DFT results

K3Sr2IrO6 (C2/m) by r²SCAN shifted to the HSE06 gap => calculated onset above band gap 0.02 eV, onset of direct absorption at 10 per μm 1.74 eV, direct absorption at 589 nm 0.84 per μm, efficiency of an ideal solar cell 0.5 μm thick by direct absorption 15.7 %
CsKO (R3m) by r²SCAN+rVV10 shifted to the HSE06 gap => calculated onset above band gap 0.60 eV, onset of direct absorption at 10 per μm 3.95 eV, direct absorption at 589 nm 0.00 per μm, efficiency of an ideal solar cell 0.5 μm thick by direct absorption 2.4 %
K2BaBr6 (P-1) by r²SCAN+rVV10 shifted to the HSE06 gap => calculated onset above band gap 0.00 eV, onset of direct absorption at 10 per μm 3.07 eV, direct absorption at 589 nm 0.00 per μm, efficiency of an ideal solar cell 0.5 μm thick by direct absorption 3.8 %
ZrSeS (P21/m) by r²SCAN+rVV10 shifted to the HSE06 gap => calculated onset above band gap 0.71 eV, onset of direct absorption at 10 per μm 2.14 eV, direct absorption at 589 nm 5.8 per μm, efficiency of an ideal solar cell 0.5 μm thick by direct absorption 14.6 %
Li3PaSn2S6 (C2/m) by r²SCAN shifted to the HSE06 gap => calculated onset above band gap 0.56 eV, onset of direct absorption at 10 per μm 2.73 eV, direct absorption at 589 nm 0.27 per μm, efficiency of an ideal solar cell 0.5 μm thick by direct absorption 13.2 %
FrOsCl6 (C2/c) by r²SCAN+rVV10 shifted to the HSE06 gap => calculated onset above band gap 0.09 eV, onset of direct absorption at 10 per μm 2.50 eV, direct absorption at 589 nm 0.00 per μm, efficiency of an ideal solar cell 0.5 μm thick by direct absorption 15.2 %
Na2Li2PaSe4 (C2/m) by r²SCAN shifted to the HSE06 gap => calculated onset above band gap 0.56 eV, onset of direct absorption at 10 per μm 4.51 eV, direct absorption at 589 nm 0.00 per μm, efficiency of an ideal solar cell 0.5 μm thick by direct absorption 9.1 %
SrYAgSe3 (P21/m) by r²SCAN+rVV10 shifted to the HSE06 gap => calculated onset above band gap 0.63 eV, onset of direct absorption at 10 per μm 3.31 eV, direct absorption at 589 nm 0.20 per μm, efficiency of an ideal solar cell 0.5 μm thick by direct absorption 12.5 %
YPaN2Te (I4mm) by r²SCAN shifted to the HSE06 gap + SOC => calculated onset above band gap 0.35 eV, onset of direct absorption at 10 per μm 2.30 eV, direct absorption at 589 nm 6.1 per μm, efficiency of an ideal solar cell 0.5 μm thick by direct absorption 18.5 %
SrAgNiF6 (P21/c) by r²SCAN+U shifted to the HSE06 gap => calculated onset above band gap 0.09 eV, onset of direct absorption at 10 per μm 2.08 eV, direct absorption at 589 nm 12 per μm, efficiency of an ideal solar cell 0.5 μm thick by direct absorption 24.9 %
CaVO(AsO4) (P21) by r²SCAN shifted to the HSE06 gap => calculated onset above band gap 0.10 eV, onset of direct absorption at 10 per μm 2.33 eV, direct absorption at 589 nm 0.00 per μm, efficiency of an ideal solar cell 0.5 μm thick by direct absorption 15.0 %
TlNpBr5 (C2/c) by r²SCAN+rVV10 shifted to the HSE06 gap => calculated onset above band gap 0.21 eV, onset of direct absorption at 10 per μm 4.09 eV, direct absorption at 589 nm 0.00 per μm, efficiency of an ideal solar cell 0.5 μm thick by direct absorption 7.2 %
Ca5Au2N4 (P4/ncc) by r²SCAN shifted to the HSE06 gap => calculated onset above band gap 0.04 eV, onset of direct absorption at 10 per μm 2.40 eV, direct absorption at 589 nm 4.8 per μm, efficiency of an ideal solar cell 0.5 μm thick by direct absorption 31.4 %
CuPO4 (C2/c) by r²SCAN shifted to the HSE06 gap => calculated onset above band gap 0.25 eV, onset of direct absorption at 10 per μm 2.81 eV, direct absorption at 589 nm 0.00 per μm, efficiency of an ideal solar cell 0.5 μm thick by direct absorption 13.1 %
TeS (P212121) by r²SCAN+rVV10 shifted to the HSE06 gap => calculated onset above band gap 0.22 eV, onset of direct absorption at 10 per μm 2.03 eV, direct absorption at 589 nm 13 per μm, efficiency of an ideal solar cell 0.5 μm thick by direct absorption 24.2 %
TiOF (P2/m) by r²SCAN+U shifted to the HSE06 gap => calculated onset above band gap 0.48 eV, onset of direct absorption at 10 per μm 2.01 eV, direct absorption at 589 nm 14 per μm, efficiency of an ideal solar cell 0.5 μm thick by direct absorption 18.4 %
TiSnCl6 (C2/m) by r²SCAN+rVV10 shifted to the HSE06 gap => calculated onset above band gap 0.05 eV, onset of direct absorption at 10 per μm 1.80 eV, efficiency of an ideal solar cell 0.5 μm thick by direct absorption 27.4 %
ordered RbSnSb0.5P0.5 (P3m1) by r²SCAN shifted to the HSE06 gap + SOC => calculated onset above band gap 0.27 eV, onset of direct absorption at 10 per μm 2.07 eV, direct absorption at 589 nm 11 per μm, efficiency of an ideal solar cell 0.5 μm thick by direct absorption 7.9 %
Ca2ScNpN4 (P2/m) by r²SCAN shifted to the HSE06 gap => calculated onset above band gap 0.01 eV, onset of direct absorption at 10 per μm 2.55 eV, direct absorption at 589 nm 5.6 per μm, efficiency of an ideal solar cell 0.5 μm thick by direct absorption 28.6 %
V5W3O20 (P-1) by r²SCAN+U shifted to the HSE06 gap => calculated onset above band gap 0.13 eV, onset of direct absorption at 10 per μm 2.13 eV, direct absorption at 589 nm 6.3 per μm, efficiency of an ideal solar cell 0.5 μm thick by direct absorption 14.2 %
Sr2As2S5 (Pca21) by r²SCAN shifted to the HSE06 gap => calculated onset above band gap 0.04 eV, onset of direct absorption at 10 per μm 2.45 eV, direct absorption at 589 nm 2.0 per μm, efficiency of an ideal solar cell 0.5 μm thick by direct absorption 21.0 %
LaPuCd2Sb2O2 (P4mm) by r²SCAN shifted to the HSE06 gap => calculated onset above band gap 0.20 eV, onset of direct absorption at 10 per μm 1.61 eV, direct absorption at 589 nm 6.2 per μm, efficiency of an ideal solar cell 0.5 μm thick by direct absorption 26.8 %
Pa(SO4)2Br (P-3m1) by r²SCAN shifted to the HSE06 gap + SOC => calculated onset above band gap 0.01 eV, onset of direct absorption at 10 per μm 2.57 eV, direct absorption at 589 nm 0.00 per μm, efficiency of an ideal solar cell 0.5 μm thick by direct absorption 14.7 %
CaMn2O(PO4)2 (Pnma) by r²SCAN+U shifted to the HSE06 gap => calculated onset above band gap 0.49 eV, onset of direct absorption at 10 per μm 2.36 eV, direct absorption at 589 nm 0.00 per μm, efficiency of an ideal solar cell 0.5 μm thick by direct absorption 11.6 %
Ba3CeTh2N6 (C2/m) by r²SCAN shifted to the HSE06 gap => calculated onset above band gap 0.27 eV, onset of direct absorption at 10 per μm 1.89 eV, direct absorption at 589 nm 12 per μm, efficiency of an ideal solar cell 0.5 μm thick by direct absorption 24.3 %
Bi4O5I2 (P21) by r²SCAN shifted to the HSE06 gap + SOC => calculated onset above band gap 0.13 eV, onset of direct absorption at 10 per μm 3.15 eV, direct absorption at 589 nm 0.00 per μm, efficiency of an ideal solar cell 0.5 μm thick by direct absorption 8.2 %
Na2TiV2Se6 (P-1) by r²SCAN shifted to the HSE06 gap => calculated onset above band gap 0.02 eV, onset of direct absorption at 10 per μm 0.88 eV, direct absorption at 589 nm 23 per μm, efficiency of an ideal solar cell 0.5 μm thick by direct absorption 22.2 %
KTcH2F8 (P-1) by r²SCAN+rVV10 shifted to the HSE06 gap => calculated onset above band gap 0.03 eV, onset of direct absorption at 10 per μm 2.40 eV, direct absorption at 589 nm 0.00 per μm, efficiency of an ideal solar cell 0.5 μm thick by direct absorption 2.9 %
Rb4Cu2BiAs (Amm2) by r²SCAN+rVV10 shifted to the HSE06 gap => calculated onset above band gap 0.74 eV, onset of direct absorption at 10 per μm 2.37 eV, direct absorption at 589 nm 0.99 per μm, efficiency of an ideal solar cell 0.5 μm thick by direct absorption 14.8 %
Cu2ZrTeS2 (C2/m) by r²SCAN shifted to the HSE06 gap => calculated onset above band gap 0.26 eV, onset of direct absorption at 10 per μm 1.73 eV, direct absorption at 589 nm 16 per μm, efficiency of an ideal solar cell 0.5 μm thick by direct absorption 19.3 %
ordered MoSe0.5S1.5 (P3m1) by r²SCAN+rVV10 shifted to the HSE06 gap => calculated onset above band gap 0.81 eV, onset of direct absorption at 10 per μm 2.11 eV, efficiency of an ideal solar cell 0.5 μm thick by direct absorption 13.1 %
NaFeNbSe3 (P21/m) by r²SCAN shifted to the HSE06 gap => calculated onset above band gap 0.30 eV, onset of direct absorption at 10 per μm 1.25 eV, direct absorption at 589 nm 24 per μm, efficiency of an ideal solar cell 0.5 μm thick by direct absorption 22.5 %